Calculated properties

G0W0 with the Bethe-Salpeter equation (from r²SCAN) predicts that NaPF6 (space group R-3) has a calculated optical gap E_opt from G_0W_0 plus the Bethe-Salpeter equation of 11.09 eV, a lowest direct exciton energy (G0W0+BSE) of 11.17 eV and a calculated electron–hole binding energy counted in the optical gap E_opt of 2.56 eV.
G0W0 with the Bethe-Salpeter equation (from r²SCAN) predicts that AcAlF₆ (space group No. 166) has a calculated optical gap E_opt from G_0W_0 plus the Bethe-Salpeter equation of 11.06 eV, a lowest direct exciton energy (G0W0+BSE) of 11.06 eV and a calculated electron–hole binding energy counted in the optical gap E_opt of 1.07 eV.
G0W0 with the Bethe-Salpeter equation (from r²SCAN) predicts that Rb₃Ca₂Br₇ (space group No. 139) (remark: estimated for the indirect exciton, with the direct one at 6.42 eV) has a calculated optical gap E_opt from G_0W_0 plus the Bethe-Salpeter equation of 6.18 eV.
G0W0 with the Bethe-Salpeter equation (from r²SCAN) predicts that SrTi(PO₄)₂ (space group No. 12) has a calculated optical gap E_opt from G_0W_0 plus the Bethe-Salpeter equation of 4.04 eV, a lowest direct exciton energy (G0W0+BSE) of 4.06 eV and a calculated electron–hole binding energy counted in the optical gap E_opt of 1.35 eV. In the lab, SrTi(PO4)2 (phase not stated) shows an optical gap of 3.6 eV (UV absorption edge, UV-Vis absorption).
G0W0 with the Bethe-Salpeter equation (from r²SCAN) gives KCl₃ (space group No. 62) a calculated optical gap E_opt from G_0W_0 plus the Bethe-Salpeter equation of 3.02 eV, a lowest direct exciton energy (G0W0+BSE) of 3.11 eV and a calculated electron–hole binding energy counted in the optical gap E_opt of 2.43 eV.
G0W0 with the Bethe-Salpeter equation (from r²SCAN) gives Rb₄CdCl₆ (space group No. 167) (remark: estimated for the indirect exciton, with the direct one at 6.01 eV) a calculated optical gap E_opt from G_0W_0 plus the Bethe-Salpeter equation of 5.89 eV.